First-principles data

| compound | symmetry | method | result |
|---|---|---|---|
| C15 HfMo₂ | - | rVV10+SOC | unit-cell volume 441.2 Å³; number of atoms in the cell 24; volume per atom 18.38 Å³ |
| NbSn₂Ti | Pmm2 | r2SCAN | unit-cell volume (44 atoms) 897.6 Å³ |
| RbPtSi | Cmce | r2SCAN | unit cell volume (Z = 8) 697.2 Å³ |
| sodium lutetium sulfide (NaLuS₂) | P-3m1 | r2SCAN | unit cell volume (Z = 1) 87.96 Å³ |